DFT results

CsFe2PdCl8 (C2/m) by r²SCAN+U+rVV10 -> energy above the hull (EAH) 99 meV/atom, volumetric mass density 3.11 g/cc
C1 Cr1 Na2 O7 P1 (P2_1/m, #11) by r²SCAN+U -> electric field gradient V_zz at Na 1.00 ×10²¹ V/m², sodium electric field gradient (EFG) asymmetry parameter 0.66, absolute value of the nuclear quadrupole coupling constant of sodium 2.52 MHz, position of the highest-frequency peak in the sodium NQR spectrum 1.35 MHz, electric field gradient V_zz at Cr -0.43 ×10²¹ V/m², chromium electric field gradient (EFG) asymmetry parameter 0.22
Bi1 O5 V1 (C2/c, #15) by HISS -> lowest zone-center optical phonon frequency (negative if imaginary) 33.27 cm-1
MgAs2O6 (P-31m), -2.4% uniaxial strain along [11-20] by HSE06 (remark: without LO-TO splitting) -> highest-frequency Γ mode without LO–TO splitting 786 cm-1
Mo1 Ni2 Si2 (P4/mbm, #127) by r2SCAN -> electric field gradient V_zz at Mo 2.91 ×10²¹ V/m², molybdenum electric field gradient (EFG) asymmetry parameter 0.00, absolute value of the nuclear quadrupole coupling constant of molybdenum 1.55 MHz, position of the highest-frequency peak in the molybdenum NQR spectrum 0.464 MHz, electric field gradient V_zz at Ni 1.80 ×10²¹ V/m², nickel electric field gradient (EFG) asymmetry parameter 0.56
C2H7BaO8P (P2_1/c, #14) by r²SCAN+rVV10 -> energy above the hull (EAH) 95 meV/atom, cohesive energy 4.67 eV per atom, volumetric mass density 2.81 g/cc
Ca2 O12 Si4 Zr1 (P2_1/m, #11) by HSE06 -> calculated smallest direct gap 6.95 eV, calculated band gap with SOC 6.74 eV
Al0.867V0.133Sb (F-43m), random alloy by HSE06 -> calculated electronic band gap 1.08 eV
Co2 Ta1 V1 (P2_1/m, #11), pressure: 4 GPa by r2SCAN -> electronic density of states near the Fermi level (within about 0.2 eV) 0.581 states/eV per atom
Ba2 K3 Np1 O6 (C2/m, #12), 237Np Mössbauer effect by r2SCAN -> chemical isomer shift of neptunium with respect to NpAl2 -35 mm/s
Ga3 Ge3 Sc10 (P-62m, #189) by r2SCAN -> volume per atom 20.6 A^3/atom
KCu2NbS4 (Ama2) by r2SCAN -> position of the strongest Raman peak 408 cm-1, area percentage of the strongest Raman peak 20, absolute Raman efficiency of the dominant peak 740 ×10⁻⁹ per cm per sr, Raman scattering efficiency integrated over the whole spectrum 3600 ×10⁻⁹ per cm per sr, Tr(ε_∞)/3 5.01
Cu1 Fe1 Sc2 (P4/mmm, #123) by r2SCAN -> net magnetization 0.22 T, P(E_F) -38 %
Al2 Mg2 Ni2 O9 (P-3c1, #165) by r2SCAN -> total magnetic moment per atom 0.00 μ_B/atom
cubic La2Zr2O7(110) on cubic Ir(110) by r²SCAN+rVV10 (remark: an idealized interface; this method failed its lab check) -> inverse interface capacitance 1/C_i (ions frozen) 3.4 m²/F, clamped-ion EOT penalty 1.2 Å
Mn0.25Nb0.75Rh (P4/mmm, #123), randomly mixed alloy by r2SCAN -> ΔE_f -0.44 eV per atom